Calculated properties

amorphous 10.6BaO·42.3Bi₂O₃·47.1SiO₂ by r2SCAN+rVV10 (remark: a learned potential made the glass; this method failed its lab check; its conductivities tend to be low) -> Allen–Feldman thermal conductivity κAF at T = 600 K 0.510 W m⁻¹ K⁻¹
amorphous Hf₀.₇₅Si₀.₂₅O₁.₅₆N₀.₃ by r2SCAN+rVV10 (remark: a learned potential made the glass; this method failed its lab check; its conductivities tend to be low) -> Allen–Feldman thermal conductivity κAF at T = 600 K 0.860 W m⁻¹ K⁻¹
amorphous C55B40H5 at 2.449 g/cm³ by r2SCAN+rVV10 (remark: a learned potential made the glass; this method failed its lab check; its conductivities tend to be low) -> Allen–Feldman thermal conductivity κAF at T = 100 K 0.445 W m⁻¹ K⁻¹, Allen–Feldman thermal conductivity κAF at T = 150 K 0.820 W m⁻¹ K⁻¹, Allen–Feldman thermal conductivity κAF at T = 200 K 1.18 W m⁻¹ K⁻¹, Allen–Feldman thermal conductivity κAF at T = 250 K 1.49 W m⁻¹ K⁻¹, Allen–Feldman thermal conductivity κAF at T = 400 K 2.12 W m⁻¹ K⁻¹, Allen–Feldman thermal conductivity κAF at T = 500 K 2.35 W m⁻¹ K⁻¹
amorphous Zn67Ga25In8 oxide by r2SCAN+rVV10 (remark: a learned potential made the glass; this method failed its lab check; its conductivities tend to be low) -> Allen–Feldman thermal conductivity κAF at T = 100 K 0.465 W m⁻¹ K⁻¹, Allen–Feldman thermal conductivity κAF at T = 150 K 0.591 W m⁻¹ K⁻¹, Allen–Feldman thermal conductivity κAF at T = 200 K 0.674 W m⁻¹ K⁻¹, Allen–Feldman thermal conductivity κAF at T = 250 K 0.729 W m⁻¹ K⁻¹, Allen–Feldman thermal conductivity κAF at T = 400 K 0.813 W m⁻¹ K⁻¹, Allen–Feldman thermal conductivity κAF at T = 500 K 0.838 W m⁻¹ K⁻¹
amorphous SiO₂–MgO–Y₂O₃ (56.5 mol% SiO₂, 30.5 mol% MgO, 13 mol% Y₂O₃) by r2SCAN+rVV10 (remark: a learned potential made the glass; this method failed its lab check; its conductivities tend to be low) -> Allen–Feldman thermal conductivity κAF at T = 100 K 0.436 W m⁻¹ K⁻¹, Allen–Feldman thermal conductivity κAF at T = 150 K 0.611 W m⁻¹ K⁻¹, Allen–Feldman thermal conductivity κAF at T = 200 K 0.730 W m⁻¹ K⁻¹, Allen–Feldman thermal conductivity κAF at T = 250 K 0.813 W m⁻¹ K⁻¹, Allen–Feldman thermal conductivity κAF at T = 400 K 0.951 W m⁻¹ K⁻¹, Allen–Feldman thermal conductivity κAF at T = 500 K 0.998 W m⁻¹ K⁻¹
amorphous Hf57La43 oxynitride with 39% N by r2SCAN+rVV10 (remark: a learned potential made the glass; this method failed its lab check; its conductivities tend to be low) -> Allen–Feldman thermal conductivity κAF at T = 600 K 0.839 W m⁻¹ K⁻¹
amorphous Ge₅₀Si₆Sb₁₄S₃₀ (at.%) by r2SCAN+rVV10 (remark: a learned potential made the glass; this method failed its lab check; its conductivities tend to be low) -> Allen–Feldman thermal conductivity κAF at T = 600 K 0.232 W m⁻¹ K⁻¹
amorphous SnO₂–Al₂O₃–In₂O₃ (65.8 mol% SnO₂, 26.8 mol% Al₂O₃, 7.4 mol% In₂O₃) by r2SCAN+rVV10 (remark: a learned potential made the glass; this method failed its lab check; its conductivities tend to be low) -> Allen–Feldman thermal conductivity κAF at T = 600 K 1.02 W m⁻¹ K⁻¹
amorphous Ta₂O₅–SiO₂–Al₂O₃–TiO₂ (38.1 mol% Ta₂O₅, 28.4 mol% SiO₂, 11.2 mol% Al₂O₃, 22.4 mol% TiO₂) by r2SCAN+rVV10 (remark: a learned potential made the glass; this method failed its lab check; its conductivities tend to be low) -> Allen–Feldman thermal conductivity κAF at T = 100 K 0.353 W m⁻¹ K⁻¹, Allen–Feldman thermal conductivity κAF at T = 150 K 0.483 W m⁻¹ K⁻¹, Allen–Feldman thermal conductivity κAF at T = 200 K 0.578 W m⁻¹ K⁻¹, Allen–Feldman thermal conductivity κAF at T = 250 K 0.650 W m⁻¹ K⁻¹, Allen–Feldman thermal conductivity κAF at T = 400 K 0.778 W m⁻¹ K⁻¹, Allen–Feldman thermal conductivity κAF at T = 500 K 0.824 W m⁻¹ K⁻¹
amorphous Si73C27 at 2.199 g/cm³ by r2SCAN+rVV10 (remark: a learned potential made the glass; this method failed its lab check; its conductivities tend to be low) -> Allen–Feldman thermal conductivity κAF at T = 100 K 0.346 W m⁻¹ K⁻¹, Allen–Feldman thermal conductivity κAF at T = 150 K 0.489 W m⁻¹ K⁻¹, Allen–Feldman thermal conductivity κAF at T = 200 K 0.575 W m⁻¹ K⁻¹, Allen–Feldman thermal conductivity κAF at T = 250 K 0.629 W m⁻¹ K⁻¹, Allen–Feldman thermal conductivity κAF at T = 400 K 0.702 W m⁻¹ K⁻¹, Allen–Feldman thermal conductivity κAF at T = 500 K 0.722 W m⁻¹ K⁻¹
amorphous La₂O₃–TiO₂–Ta₂O₅ (30.3 mol% La₂O₃, 48.5 mol% TiO₂, 21.2 mol% Ta₂O₅) by r2SCAN+rVV10 (remark: a learned potential made the glass; this method failed its lab check; its conductivities tend to be low) -> Allen–Feldman thermal conductivity κAF at T = 100 K 0.374 W m⁻¹ K⁻¹, Allen–Feldman thermal conductivity κAF at T = 150 K 0.507 W m⁻¹ K⁻¹, Allen–Feldman thermal conductivity κAF at T = 200 K 0.605 W m⁻¹ K⁻¹, Allen–Feldman thermal conductivity κAF at T = 250 K 0.675 W m⁻¹ K⁻¹, Allen–Feldman thermal conductivity κAF at T = 400 K 0.789 W m⁻¹ K⁻¹, Allen–Feldman thermal conductivity κAF at T = 500 K 0.825 W m⁻¹ K⁻¹
amorphous In₅Ge₈Se₈₇ (at.%) by r2SCAN+rVV10 (remark: a learned potential made the glass; this method failed its lab check; its conductivities tend to be low) -> Allen–Feldman thermal conductivity κAF at T = 100 K 0.125 W m⁻¹ K⁻¹, Allen–Feldman thermal conductivity κAF at T = 150 K 0.131 W m⁻¹ K⁻¹, Allen–Feldman thermal conductivity κAF at T = 200 K 0.133 W m⁻¹ K⁻¹, Allen–Feldman thermal conductivity κAF at T = 250 K 0.134 W m⁻¹ K⁻¹, Allen–Feldman thermal conductivity κAF at T = 400 K 0.136 W m⁻¹ K⁻¹, Allen–Feldman thermal conductivity κAF at T = 500 K 0.136 W m⁻¹ K⁻¹
amorphous P11Se62S27 by r2SCAN+rVV10 (remark: a learned potential made the glass; this method failed its lab check; its conductivities tend to be low) -> Allen–Feldman thermal conductivity κAF at T = 600 K 0.127 W m⁻¹ K⁻¹
amorphous Si₀.₆₆Zr₀.₁₉La₀.₁₅O₁.₀₆N₀.₅₇ by r2SCAN+rVV10 (remark: a learned potential made the glass; this method failed its lab check; its conductivities tend to be low) -> Allen–Feldman thermal conductivity κAF at T = 100 K 0.367 W m⁻¹ K⁻¹, Allen–Feldman thermal conductivity κAF at T = 150 K 0.526 W m⁻¹ K⁻¹, Allen–Feldman thermal conductivity κAF at T = 200 K 0.643 W m⁻¹ K⁻¹, Allen–Feldman thermal conductivity κAF at T = 250 K 0.730 W m⁻¹ K⁻¹, Allen–Feldman thermal conductivity κAF at T = 400 K 0.884 W m⁻¹ K⁻¹, Allen–Feldman thermal conductivity κAF at T = 500 K 0.939 W m⁻¹ K⁻¹
amorphous C₅₀Si₃₃N₁₇ (density 2.460 g/cm³) by r2SCAN+rVV10 (remark: a learned potential made the glass; this method failed its lab check; its conductivities tend to be low) -> Allen–Feldman thermal conductivity κAF at T = 100 K 0.455 W m⁻¹ K⁻¹, Allen–Feldman thermal conductivity κAF at T = 150 K 0.726 W m⁻¹ K⁻¹, Allen–Feldman thermal conductivity κAF at T = 200 K 0.924 W m⁻¹ K⁻¹, Allen–Feldman thermal conductivity κAF at T = 250 K 1.06 W m⁻¹ K⁻¹, Allen–Feldman thermal conductivity κAF at T = 400 K 1.28 W m⁻¹ K⁻¹, Allen–Feldman thermal conductivity κAF at T = 500 K 1.35 W m⁻¹ K⁻¹
amorphous C₆₁H₃₉ (density 1.629 g/cm³) by r2SCAN+rVV10 (remark: a learned potential made the glass; this method failed its lab check; its conductivities tend to be low) -> Allen–Feldman thermal conductivity κAF at T = 100 K 0.314 W m⁻¹ K⁻¹, Allen–Feldman thermal conductivity κAF at T = 150 K 0.481 W m⁻¹ K⁻¹, Allen–Feldman thermal conductivity κAF at T = 200 K 0.629 W m⁻¹ K⁻¹, Allen–Feldman thermal conductivity κAF at T = 250 K 0.756 W m⁻¹ K⁻¹, Allen–Feldman thermal conductivity κAF at T = 400 K 1.02 W m⁻¹ K⁻¹, Allen–Feldman thermal conductivity κAF at T = 500 K 1.14 W m⁻¹ K⁻¹
amorphous Ge₂₀Sb₁₃Te₆₇ (at.%) by r2SCAN+rVV10 (remark: a learned potential made the glass; this method failed its lab check; its conductivities tend to be low) -> Allen–Feldman thermal conductivity κAF at T = 600 K 0.157 W m⁻¹ K⁻¹
amorphous Si55B23Al22 oxide by r2SCAN+rVV10 (remark: a learned potential made the glass; the cells have voids; this method failed its lab check; its conductivities tend to be low) -> Allen–Feldman thermal conductivity κAF at T = 600 K 0.998 W m⁻¹ K⁻¹
amorphous SiO₂–Al₂O₃ (96.9 mol% SiO₂, 3.1 mol% Al₂O₃) by r2SCAN+rVV10 (remark: a learned potential made the glass; the cells have voids; this method failed its lab check; its conductivities tend to be low) -> Allen–Feldman thermal conductivity κAF at T = 600 K 1.13 W m⁻¹ K⁻¹
amorphous Al₀.₅₅Hf₀.₄₅O₀.₈₃N₀.₆ by r2SCAN+rVV10 (remark: a learned potential made the glass; this method failed its lab check; its conductivities tend to be low) -> Allen–Feldman thermal conductivity κAF at T = 100 K 0.347 W m⁻¹ K⁻¹, Allen–Feldman thermal conductivity κAF at T = 150 K 0.512 W m⁻¹ K⁻¹, Allen–Feldman thermal conductivity κAF at T = 200 K 0.647 W m⁻¹ K⁻¹, Allen–Feldman thermal conductivity κAF at T = 250 K 0.752 W m⁻¹ K⁻¹, Allen–Feldman thermal conductivity κAF at T = 400 K 0.933 W m⁻¹ K⁻¹, Allen–Feldman thermal conductivity κAF at T = 500 K 0.992 W m⁻¹ K⁻¹
non-crystalline HfScAlOxNy (Hf:Sc:Al = 67:28:5, O:N = 50:50) by r2SCAN+rVV10 (remark: a learned potential made the glass; this method failed its lab check; its conductivities tend to be low) -> Allen–Feldman thermal conductivity κAF at T = 100 K 0.389 W m⁻¹ K⁻¹, Allen–Feldman thermal conductivity κAF at T = 150 K 0.536 W m⁻¹ K⁻¹, Allen–Feldman thermal conductivity κAF at T = 200 K 0.650 W m⁻¹ K⁻¹, Allen–Feldman thermal conductivity κAF at T = 250 K 0.734 W m⁻¹ K⁻¹, Allen–Feldman thermal conductivity κAF at T = 400 K 0.872 W m⁻¹ K⁻¹, Allen–Feldman thermal conductivity κAF at T = 500 K 0.915 W m⁻¹ K⁻¹
amorphous Ge₅Sb₁₇Te₃₂Se₄₆ (at.%) by r2SCAN+rVV10 (remark: a learned potential made the glass; this method failed its lab check; its conductivities tend to be low) -> Allen–Feldman thermal conductivity κAF at T = 100 K 0.134 W m⁻¹ K⁻¹, Allen–Feldman thermal conductivity κAF at T = 150 K 0.139 W m⁻¹ K⁻¹, Allen–Feldman thermal conductivity κAF at T = 200 K 0.141 W m⁻¹ K⁻¹, Allen–Feldman thermal conductivity κAF at T = 250 K 0.142 W m⁻¹ K⁻¹, Allen–Feldman thermal conductivity κAF at T = 400 K 0.143 W m⁻¹ K⁻¹, Allen–Feldman thermal conductivity κAF at T = 500 K 0.144 W m⁻¹ K⁻¹
amorphous H₃₃N₁₇Si₅₀ (density 1.855 g/cm³) by r2SCAN+rVV10 (remark: a learned potential made the glass; this method failed its lab check; its conductivities tend to be low) -> Allen–Feldman thermal conductivity κAF at T = 100 K 0.270 W m⁻¹ K⁻¹, Allen–Feldman thermal conductivity κAF at T = 150 K 0.355 W m⁻¹ K⁻¹, Allen–Feldman thermal conductivity κAF at T = 200 K 0.408 W m⁻¹ K⁻¹, Allen–Feldman thermal conductivity κAF at T = 250 K 0.443 W m⁻¹ K⁻¹, Allen–Feldman thermal conductivity κAF at T = 400 K 0.496 W m⁻¹ K⁻¹, Allen–Feldman thermal conductivity κAF at T = 500 K 0.512 W m⁻¹ K⁻¹
amorphous Al₂O₃–Y₂O₃–SiO₂ (47 mol% Al₂O₃, 27 mol% Y₂O₃, 26.1 mol% SiO₂) by r2SCAN+rVV10 (remark: a learned potential made the glass; this method failed its lab check; its conductivities tend to be low) -> Allen–Feldman thermal conductivity κAF at T = 100 K 0.454 W m⁻¹ K⁻¹, Allen–Feldman thermal conductivity κAF at T = 150 K 0.656 W m⁻¹ K⁻¹, Allen–Feldman thermal conductivity κAF at T = 200 K 0.803 W m⁻¹ K⁻¹, Allen–Feldman thermal conductivity κAF at T = 250 K 0.908 W m⁻¹ K⁻¹, Allen–Feldman thermal conductivity κAF at T = 400 K 1.08 W m⁻¹ K⁻¹, Allen–Feldman thermal conductivity κAF at T = 500 K 1.14 W m⁻¹ K⁻¹
amorphous Ge28Se39S33 by r2SCAN+rVV10 (remark: a learned potential made the glass; this method failed its lab check; its conductivities tend to be low) -> Allen–Feldman thermal conductivity κAF at T = 100 K 0.122 W m⁻¹ K⁻¹, Allen–Feldman thermal conductivity κAF at T = 150 K 0.132 W m⁻¹ K⁻¹, Allen–Feldman thermal conductivity κAF at T = 200 K 0.137 W m⁻¹ K⁻¹, Allen–Feldman thermal conductivity κAF at T = 250 K 0.140 W m⁻¹ K⁻¹, Allen–Feldman thermal conductivity κAF at T = 400 K 0.143 W m⁻¹ K⁻¹, Allen–Feldman thermal conductivity κAF at T = 500 K 0.144 W m⁻¹ K⁻¹
amorphous SiO₂–CaO (89 mol% SiO₂, 11 mol% CaO) by r2SCAN+rVV10 (remark: a learned potential made the glass; this method failed its lab check; its conductivities tend to be low) -> Allen–Feldman thermal conductivity κAF at T = 600 K 1.11 W m⁻¹ K⁻¹